DFT results

DFT-PBEsol predicts that SnSi4C3Ge2 in P3m1 has a volume of the conventional unit cell (Z = 1) of 144.5 Å³.
DFT (r2SCAN) predicts that Sc3SeS2 in Immm has a unit cell volume of 222.8 Å³, a number of formula units Z of 2 and a volume per atom of 18.57 Å³.